Computed values

LaRuZn2 in P21/m by DFT-r2SCAN => unit cell volume (Z = 2) 153.5 Å³